Calculated properties

compound, space group, system, experiment, method, remark, result
WTe2, -, "sheet, -1% biaxial strain in its plane", -, GGA-PBE, -, total energy per atom referenced to zero strain 2.077 meV/atom; mean in-plane 2D stress (positive = tensile) -0.919 N/m
orthorhombic SnZnRb2, "Cmcm, No. 63", -, -, HSE06 hybrid DFT, -, calculated bandgap 0.78 eV
triclinic Cr2SeS2, "P1, No. 1", -, -, r2SCAN meta-GGA, -, net magnetization 0.00 μB per atom
orthorhombic SnLiAsTe, "Pca21, No. 29", -, -, "r2SCAN, of the electrons alone, at long wavelengths", -, refr. index 2.919; optical anisotropy Δn 0.406
orthorhombic NbRbB2O6, "Pmn21, No. 31", -, -, "r2SCAN with independent particles and HSE06's gap, where absorption reaches 1 per μm", "by direct transitions alone, 0.64 eV above the indirect gap", E(α = 1 μm⁻¹) 5.47 eV
cubic IrMgSr2O6, "Fm-3m, No. 225", -, -, r2SCAN meta-GGA, -, cell volume per atom 12.3 Å³/atom
monoclinic VO2, "P21/c, No. 14", -, density = 4.68 g/cm³, r2SCAN+U, -, ρ 4.64 g/cm3; E_compound − E_competing phases -10 meV/atom
BaIr2B2, I4/mmm, -, -, "phonons alone in PBEsol, at 300 K", -, electron mean free path λ (300 K) 11.4 nm
tetragonal WTa, "P4/nmm, No. 129", 2 + 2 superlattice, -, r2SCAN meta-GGA, -, cell volume per atom 16.8 Å³/atom
NaGaBr3, R-3, -, -, r2SCAN meta-GGA, -, net magnetization 0.00 μB per atom
tetragonal RuK2Cl6, "I4/mmm, No. 139", -, -, HSE06 hybrid DFT, -, calculated direct gap Eg^dir 1.83 eV
cubic AuCaSb, "F-43m, No. 216", on the lattice of CaAuBi, -, GGA-PBEsol, -, average nearest-neighbor distance 2.966 Å; average distance from the Sb site to its 4 nearest neighbors 2.966 Å
rock-salt BaS, "Fm-3m, No. 225", -, -, GGA-PBEsol, -, isotropic shear modulus μ (Hill approximation) 26.95 GPa; Hill-averaged Young's modulus 67.92 GPa; second-order elastic constant C11 107.2 GPa; second-order elastic constant C12 17.13 GPa; second-order elastic constant C44 18.86 GPa
zinc-blende GaP, "F-43m, No. 216", -, band gap = 2.24 eV (300 K), HSE06 hybrid DFT, -, calculated bandgap 2.28 eV
cubic AlTl3F6, "Fm-3m, No. 225", -, -, HSE06 hybrid DFT, -, calculated direct gap Eg^dir 4.65 eV
cuprite-type Ag2O, -, at 3 GPa, "Ag2O (Pn-3m) at ambient pressure: band gap = 1.4 eV (direct, approximate)", r2SCANh, -, calculated Eg (direct) 1.026 eV
hexagonal AcHCl2, "P63/mmc, No. 194", -, -, optB86b-vdW, -, net magnetization 0.00 μB per atom
monoclinic Cu2GeS3, Cc, -, -, r2SCAN meta-GGA, -, E_compound − E_competing phases 18 meV/atom; cohesive energy (E_coh) 3.82 eV/atom
orthorhombic VNiBaS3, "Cmcm, No. 63", -, -, r2SCAN meta-GGA, -, calculated bandgap 0.00 eV
half-Heusler TiNiSn, F-43m, at 5 GPa, "TiNiSn (half-Heusler, F-43m): electron mass = 1.9 m_e (polycrystal, 1.3e+19 carriers per cm³, 298 K, density-of-states, derived from Seebeck coefficient and carrier density, minor Ti6Sn5 and Sn phases, Seebeck and Hall)", GGA-PBE, -, average electron effective mass 0.75 m_e
cubic SnMg3O, "Pm-3m, No. 221", -, -, r2SCAN+rVV10, -, ΔHf -1.17 eV/atom
MnBi2S4, R-3m, -, -, rev-vdW-DF2, -, net magnetization 0.71 μB per atom
orthorhombic KYTe2O6, "Pnma, No. 62", -, -, r2SCAN meta-GGA, -, calculated bandgap 3.46 eV
orthorhombic ScO2H, "Cmc21, No. 36", -, -, r2SCAN meta-GGA, -, high-frequency relative permittivity 3.45; min. optical phonon freq. 178 cm⁻¹; max. Gamma-point phonon frequency (incl. LO/TO splitting) 3439 cm⁻¹; refractive index for light polarised along the slowest principal axis 1.92; largest principal value of Z*(Sc) 4.02 e
trigonal Cd2BaP2, "P-3m1, No. 164", -, -, PET-OMAD-S (machine-learned potential), -, bulk modulus B 54 GPa
Rb2BiSbTe4, P2/m, -, -, "r2SCAN, of the electrons alone, at long wavelengths", -, optical anisotropy Δn 1.238; refr. index 3.270
rhombohedral ZnMgPb3Te5, "R3m, No. 160", -, -, r2SCAN meta-GGA, -, cell volume per atom 34.2 Å³/atom
orthorhombic NaOH·2H2O, "Pmm2, No. 25", -, -, r2SCAN+rVV10, -, cell volume per atom 8.5 Å³/atom
trigonal HfSSe, "P3m1, No. 156", "2D sheet, 2 layers", -, PET-OMat-S+D3(BJ) (machine-learned potential), -, cleavage energy 0.43 J/m^2
cubic MgPo, "F-43m, No. 216", -, -, HSE06 hybrid DFT, -, calculated bandgap 1.88 eV
LaAl, Cmcm, -, -, isotropic Eliashberg theory in PBEsol, -, isotropic Eliashberg Tc 0.0 K
trigonal Si2CGe, "P3m1, No. 156", +1% biaxial strain in the (10-10) plane, -, DFT-LDA, -, calculated bandgap 0.00 eV